DFT results

We ran r2SCAN+D3(BJ) on InSbS$_3$ in No. 31 and found that its electron band mass is 0.44 mₑ.

When LuZnPO in No. 166 is calculated with r2SCAN, the electron band mass is 0.36 mₑ.

We ran r2SCAN on PrGa3(BO3)4 in R32 and found that its electron band mass is 0.64 mₑ.

When LiTl$_3$V$_2$Cl$_9$ in No. 12 is calculated with r2SCAN+U, the electron band mass is 21.00 mₑ.

We ran r2SCAN on Ag2Pb2NpO6 in C2/m and found that its electron band mass is 5.40 mₑ.

When orthorhombic acetic acid (C$_2$H$_4$O$_2$) is calculated with rVV10, the electron band mass is 6.81 mₑ.

We ran r2SCAN on YBiF$_6$ in No. 225 and found that its electron band mass is 1.20 mₑ.

When Sb$_3$AsNb$_4$O$_{16}$ in No. 1 is calculated with r2SCAN (remark: doubtful), the electron band mass is 1.96 mₑ.

We ran HSE06 on KCuTe in No. 63 (remark: doubtful: the cell isn't fully relaxed) and found that its electron band mass is 0.52 mₑ.

When H$_6$InGaN$_2$F$_6$ in No. 8 (-1% biaxial strain in the (001) plane) is calculated with LDA, the electron band mass is 0.56 mₑ.

We ran r2SCAN+SOC on Li$_2$RaSiSe$_4$ in No. 121 and found that its electron band mass is 0.42 mₑ.

We ran PBEsol on Ba$_3$P$_2$O$_2$Se$_6$ in No. 164 and found that its electron band mass is 0.35 mₑ.

When Cr$_2$O$_3$ in No. 60 is calculated with r2SCAN+U, the electron band mass is 3.60 mₑ.

When HgCr$_2$(P$_2$O$_7$)$_2$ in No. 2 is calculated with r2SCAN+U, the electron band mass is 1.50 mₑ.

When Pb2EuI6 in R-3m is calculated with r2SCAN+rVV10, the electron band mass is 0.42 mₑ.

When KCuCdS$_2$ in No. 13 is calculated with r2SCAN+rVV10, the electron band mass is 0.50 mₑ.

When Tl2ZnGeS4 in I-42m is calculated with PBEsol, the electron band mass is 0.32 mₑ.

When BeCd$_3$HgTe$_5$ in No. 1 is calculated with HSE06, the electron band mass is 0.11 mₑ.

When Mn7SiO12 in I41/acd is calculated with r2SCAN+U, the electron band mass is 2.30 mₑ.

We ran r2SCAN on CaB$_2$O$_4$ in No. 9 and found that its electron band mass is 3.50 mₑ.

When Hf$_2$TiRu$_3$Fe$_3$Si$_3$ in No. 44 is calculated with SCAN+rVV10 (remark: doubtful), the electron band mass is 1.09 mₑ.

When Cs2BaBe2F8 in R-3m is calculated with r2SCAN, the electron band mass is 0.52 mₑ.

When C$_4$H$_{20}$B$_4$I$_2$N$_2$O$_6$ in No. 2 (at 3 GPa) is calculated with r2SCAN+D3(BJ)-ATM+SOC (remark: doubtful), the electron band mass is 8.02 mₑ.

We ran r2SCAN+rVV10 on FeIn$_2$TeSe$_3$ in No. 1 and found that its electron band mass is 2.20 mₑ.